Calculated properties

Task: estimate the r2SCAN+rVV10 result for amorphous Ge–Te–Se (31 at.% Ge, 48 at.% Te and 21 at.% Se) (remark: a learned potential made the glass).
Answer: harmonic vibrational heat capacity per unit mass at 100 K 0.187 J g⁻¹ K⁻¹, harmonic vibrational heat capacity per unit mass at 150 K 0.215 J g⁻¹ K⁻¹, harmonic vibrational heat capacity per unit mass at 200 K 0.228 J g⁻¹ K⁻¹, harmonic vibrational heat capacity per unit mass at 250 K 0.235 J g⁻¹ K⁻¹, harmonic vibrational heat capacity per unit mass at 300 K 0.239 J g⁻¹ K⁻¹ and harmonic vibrational heat capacity per unit mass at 400 K 0.243 J g⁻¹ K⁻¹

Q: What does r²SCAN give for Fe–B–C glass (67 at.% Fe, 28 at.% B and 5 at.% C) (remark: a learned potential made the glass)?
A: The harmonic vibrational heat capacity per unit mass at 100 K is 0.225 J g⁻¹ K⁻¹, the harmonic vibrational heat capacity per unit mass at 150 K is 0.335 J g⁻¹ K⁻¹, the harmonic vibrational heat capacity per unit mass at 200 K is 0.409 J g⁻¹ K⁻¹, the harmonic vibrational heat capacity per unit mass at 250 K is 0.459 J g⁻¹ K⁻¹, the harmonic vibrational heat capacity per unit mass at 300 K is 0.494 J g⁻¹ K⁻¹ and the harmonic vibrational heat capacity per unit mass at 400 K is 0.536 J g⁻¹ K⁻¹.

Task: estimate the r2SCAN+rVV10 result for amorphous Si0.214B0.243N0.543:H (30 at.% H, ρ = 1.950 g/cm³) (remark: a learned potential made the glass).
Answer: harmonic vibrational heat capacity per unit mass at 500 K 1.36 J g⁻¹ K⁻¹ and harmonic vibrational heat capacity per unit mass at 600 K 1.50 J g⁻¹ K⁻¹

Q: What does r2SCAN+rVV10 give for amorphous Ge–Sb–Te (21 at.% Ge, 13 at.% Sb and 66 at.% Te) (remark: a learned potential made the glass)?
A: The harmonic vibrational heat capacity per unit mass at 500 K is 0.214 J g⁻¹ K⁻¹ and the harmonic vibrational heat capacity per unit mass at 600 K is 0.215 J g⁻¹ K⁻¹.

Task: estimate the r2SCAN+rVV10 result for amorphous Zr0.58Bi0.19Ti0.16Hf0.07Ox (remark: a learned potential made the glass).
Answer: harmonic vibrational heat capacity per unit mass at 500 K 0.454 J g⁻¹ K⁻¹ and harmonic vibrational heat capacity per unit mass at 600 K 0.469 J g⁻¹ K⁻¹

Q: What does r2SCAN+rVV10 give for amorphous silicon-boron-carbon-nitrogen (24 at.% Si, 20 at.% B, 38 at.% C and 18 at.% N, ρ = 3.048 g/cm³) (remark: a learned potential made the glass)?
A: The harmonic vibrational heat capacity per unit mass at 500 K is 1.12 J g⁻¹ K⁻¹ and the harmonic vibrational heat capacity per unit mass at 600 K is 1.23 J g⁻¹ K⁻¹.

Q: What does r²SCAN give for W–Al–Ta glass (75 at.% W, 18 at.% Al and 7 at.% Ta) (remark: a learned potential made the glass; some cells are partly ordered)?
A: The harmonic vibrational heat capacity per unit mass at 500 K is 0.157 J g⁻¹ K⁻¹ and the harmonic vibrational heat capacity per unit mass at 600 K is 0.158 J g⁻¹ K⁻¹.

Q: What does r²SCAN give for amorphous Co64P22Nb14 (remark: a learned potential made the glass)?
A: The harmonic vibrational heat capacity per unit mass at 100 K is 0.216 J g⁻¹ K⁻¹, the harmonic vibrational heat capacity per unit mass at 150 K is 0.299 J g⁻¹ K⁻¹, the harmonic vibrational heat capacity per unit mass at 200 K is 0.345 J g⁻¹ K⁻¹, the harmonic vibrational heat capacity per unit mass at 250 K is 0.372 J g⁻¹ K⁻¹, the harmonic vibrational heat capacity per unit mass at 300 K is 0.389 J g⁻¹ K⁻¹ and the harmonic vibrational heat capacity per unit mass at 400 K is 0.407 J g⁻¹ K⁻¹.

Task: estimate the r2SCAN+rVV10 result for amorphous TaHfOx (Ta:Hf = 84:16) (remark: a learned potential made the glass).
Answer: harmonic vibrational heat capacity per unit mass at 100 K 0.125 J g⁻¹ K⁻¹, harmonic vibrational heat capacity per unit mass at 150 K 0.183 J g⁻¹ K⁻¹, harmonic vibrational heat capacity per unit mass at 200 K 0.228 J g⁻¹ K⁻¹, harmonic vibrational heat capacity per unit mass at 250 K 0.262 J g⁻¹ K⁻¹, harmonic vibrational heat capacity per unit mass at 300 K 0.288 J g⁻¹ K⁻¹ and harmonic vibrational heat capacity per unit mass at 400 K 0.322 J g⁻¹ K⁻¹

Task: estimate the r2SCAN+rVV10 result for amorphous Si0.71P0.15Mg0.14Ox (remark: a learned potential made the glass).
Answer: harmonic vibrational heat capacity per unit mass at 500 K 0.978 J g⁻¹ K⁻¹ and harmonic vibrational heat capacity per unit mass at 600 K 1.04 J g⁻¹ K⁻¹

Q: What does r2SCAN+rVV10 give for amorphous Ge24In20Te56 (remark: a learned potential made the glass)?
A: The harmonic vibrational heat capacity per unit mass at 500 K is 0.221 J g⁻¹ K⁻¹ and the harmonic vibrational heat capacity per unit mass at 600 K is 0.222 J g⁻¹ K⁻¹.

Task: estimate the r2SCAN+rVV10 result for amorphous La-Al-Hf-Y-O-N (cation ratio La:Al:Hf:Y = 63:19:9:9, N/(N+O) = 0.32) (remark: a learned potential made the glass).
Answer: harmonic vibrational heat capacity per unit mass at 100 K 0.167 J g⁻¹ K⁻¹, harmonic vibrational heat capacity per unit mass at 150 K 0.235 J g⁻¹ K⁻¹, harmonic vibrational heat capacity per unit mass at 200 K 0.283 J g⁻¹ K⁻¹, harmonic vibrational heat capacity per unit mass at 250 K 0.318 J g⁻¹ K⁻¹, harmonic vibrational heat capacity per unit mass at 300 K 0.342 J g⁻¹ K⁻¹ and harmonic vibrational heat capacity per unit mass at 400 K 0.372 J g⁻¹ K⁻¹

Task: estimate the r2SCAN+rVV10 result for amorphous SiAlPOx (Si:Al:P = 84:10:6) (remark: a learned potential made the glass; the cells have voids).
Answer: harmonic vibrational heat capacity per unit mass at 500 K 0.970 J g⁻¹ K⁻¹ and harmonic vibrational heat capacity per unit mass at 600 K 1.04 J g⁻¹ K⁻¹

Task: estimate the r²SCAN result for amorphous Mo–Si–B–N (58 at.% Mo, 12 at.% Si, 6 at.% B and 24 at.% N) (remark: a learned potential made the glass).
Answer: harmonic vibrational heat capacity per unit mass at 500 K 0.365 J g⁻¹ K⁻¹ and harmonic vibrational heat capacity per unit mass at 600 K 0.373 J g⁻¹ K⁻¹

Q: What does r2SCAN+rVV10 give for amorphous Hf0.53Al0.39Ti0.08Ox (remark: a learned potential made the glass)?
A: The harmonic vibrational heat capacity per unit mass at 100 K is 0.134 J g⁻¹ K⁻¹, the harmonic vibrational heat capacity per unit mass at 150 K is 0.210 J g⁻¹ K⁻¹, the harmonic vibrational heat capacity per unit mass at 200 K is 0.275 J g⁻¹ K⁻¹, the harmonic vibrational heat capacity per unit mass at 250 K is 0.325 J g⁻¹ K⁻¹, the harmonic vibrational heat capacity per unit mass at 300 K is 0.363 J g⁻¹ K⁻¹ and the harmonic vibrational heat capacity per unit mass at 400 K is 0.413 J g⁻¹ K⁻¹.

Q: What does r2SCAN+rVV10 give for amorphous Si-Al-O-N (cation ratio Si:Al = 60:40, N/(N+O) = 0.05) (remark: a learned potential made the glass)?
A: The harmonic vibrational heat capacity per unit mass at 500 K is 0.986 J g⁻¹ K⁻¹ and the harmonic vibrational heat capacity per unit mass at 600 K is 1.05 J g⁻¹ K⁻¹.

Task: estimate the r2SCAN+rVV10 result for amorphous Hf31Nb25W23Zr21 oxide (remark: a learned potential made the glass; the cells have voids).
Answer: harmonic vibrational heat capacity per unit mass at 100 K 0.150 J g⁻¹ K⁻¹, harmonic vibrational heat capacity per unit mass at 150 K 0.221 J g⁻¹ K⁻¹, harmonic vibrational heat capacity per unit mass at 200 K 0.276 J g⁻¹ K⁻¹, harmonic vibrational heat capacity per unit mass at 250 K 0.318 J g⁻¹ K⁻¹, harmonic vibrational heat capacity per unit mass at 300 K 0.349 J g⁻¹ K⁻¹ and harmonic vibrational heat capacity per unit mass at 400 K 0.391 J g⁻¹ K⁻¹

Q: What does r2SCAN+rVV10 give for amorphous Ge–Te–Se (25 at.% Ge, 15 at.% Te and 60 at.% Se) (remark: a learned potential made the glass)?
A: The harmonic vibrational heat capacity per unit mass at 500 K is 0.289 J g⁻¹ K⁻¹ and the harmonic vibrational heat capacity per unit mass at 600 K is 0.291 J g⁻¹ K⁻¹.

Task: estimate the r2SCAN+rVV10 result for amorphous Al-Hf-O-N (cation ratio Al:Hf = 55:45, N/(N+O) = 0.46) (remark: a learned potential made the glass).
Answer: harmonic vibrational heat capacity per unit mass at 100 K 0.129 J g⁻¹ K⁻¹, harmonic vibrational heat capacity per unit mass at 150 K 0.203 J g⁻¹ K⁻¹, harmonic vibrational heat capacity per unit mass at 200 K 0.266 J g⁻¹ K⁻¹, harmonic vibrational heat capacity per unit mass at 250 K 0.317 J g⁻¹ K⁻¹, harmonic vibrational heat capacity per unit mass at 300 K 0.357 J g⁻¹ K⁻¹ and harmonic vibrational heat capacity per unit mass at 400 K 0.410 J g⁻¹ K⁻¹

Task: estimate the r2SCAN+rVV10 result for amorphous Sb–Se–S (40 at.% Sb, 38 at.% Se and 22 at.% S) (remark: a learned potential made the glass).
Answer: harmonic vibrational heat capacity per unit mass at 100 K 0.208 J g⁻¹ K⁻¹, harmonic vibrational heat capacity per unit mass at 150 K 0.245 J g⁻¹ K⁻¹, harmonic vibrational heat capacity per unit mass at 200 K 0.262 J g⁻¹ K⁻¹, harmonic vibrational heat capacity per unit mass at 250 K 0.272 J g⁻¹ K⁻¹, harmonic vibrational heat capacity per unit mass at 300 K 0.277 J g⁻¹ K⁻¹ and harmonic vibrational heat capacity per unit mass at 400 K 0.283 J g⁻¹ K⁻¹

Q: What does r2SCAN+rVV10 give for amorphous Si82Mg18 oxynitride with 15% N (remark: a learned potential made the glass; the cells have voids)?
A: The harmonic vibrational heat capacity per unit mass at 100 K is 0.250 J g⁻¹ K⁻¹, the harmonic vibrational heat capacity per unit mass at 150 K is 0.408 J g⁻¹ K⁻¹, the harmonic vibrational heat capacity per unit mass at 200 K is 0.543 J g⁻¹ K⁻¹, the harmonic vibrational heat capacity per unit mass at 250 K is 0.655 J g⁻¹ K⁻¹, the harmonic vibrational heat capacity per unit mass at 300 K is 0.749 J g⁻¹ K⁻¹ and the harmonic vibrational heat capacity per unit mass at 400 K is 0.890 J g⁻¹ K⁻¹.

Q: What does r2SCAN+rVV10 give for amorphous Sn–Ge–Se (10 at.% Sn, 26 at.% Ge and 64 at.% Se) (remark: a learned potential made the glass)?
A: The harmonic vibrational heat capacity per unit mass at 500 K is 0.301 J g⁻¹ K⁻¹ and the harmonic vibrational heat capacity per unit mass at 600 K is 0.303 J g⁻¹ K⁻¹.

Q: What does r2SCAN+rVV10 give for amorphous Pb19Al15La15Te51 oxide (remark: a learned potential made the glass)?
A: The harmonic vibrational heat capacity per unit mass at 100 K is 0.174 J g⁻¹ K⁻¹, the harmonic vibrational heat capacity per unit mass at 150 K is 0.234 J g⁻¹ K⁻¹, the harmonic vibrational heat capacity per unit mass at 200 K is 0.278 J g⁻¹ K⁻¹, the harmonic vibrational heat capacity per unit mass at 250 K is 0.311 J g⁻¹ K⁻¹, the harmonic vibrational heat capacity per unit mass at 300 K is 0.335 J g⁻¹ K⁻¹ and the harmonic vibrational heat capacity per unit mass at 400 K is 0.367 J g⁻¹ K⁻¹.

Q: What does r²SCAN give for Ni–Hf–Si glass (66 at.% Ni, 28 at.% Hf and 6 at.% Si) (remark: a learned potential made the glass)?
A: The harmonic vibrational heat capacity per unit mass at 500 K is 0.269 J g⁻¹ K⁻¹ and the harmonic vibrational heat capacity per unit mass at 600 K is 0.271 J g⁻¹ K⁻¹.